Computed values

[r2SCAN meta-GGA] Bi2SiO5 in Cmc21: specific heat (300 K) = 0.288 J g⁻¹ K⁻¹